Calculated properties

Y2SiO5 [Pnma]; r²SCAN; ρ_calc 4.80 g/cm3; E_coh per atom 6.96 eV/atom [lab value: Y2SiO5 (C2/c): density = 4.54 g/cm³]
CoGeF6 [R-3]; GW (G0W0@r2SCAN); calculated E_gap 6.60 eV
CeHf3O8 [P1]; r²SCAN; volume per atom 11.8 Å3/atom
YZrCo7 [R-3m], (10-17) surface; r²SCAN; surface formation energy 2.24 J m-2
Pd(SO4)2 [C2/m]; r2SCAN and r2SCAN+rVV10; largest ωLO among the polar modes 1349 cm⁻¹
SrPd2Al [Pmmn]; r²SCAN; ωp 4.6 eV; ⟨v_F²⟩^(1/2) 0.74 ×10⁶ m/s; density of states at the Fermi level for both spins 0.33 per eV per atom; electron-phonon coupling parameter λep 0.21; transport e-ph coupling strength (λtr) 0.21; phonon energy at which the cumulative transport electron-phonon coupling reaches half its total 12 meV
ZnVSF5 [P-1]; r2SCAN+U; elastic tensor component C24 -0.8 GPa; elastic tensor component C25 -4.4 GPa; elastic tensor component C26 12.5 GPa; elastic tensor component C34 -6.5 GPa; elastic tensor component C35 -11.5 GPa; elastic tensor component C36 0.4 GPa
La2Pt5Zn5 [Pmmm]; r²SCAN; real permittivity ε′ at 633 nm -7.3; dielectric loss factor ε″ at 633 nm wavelength 13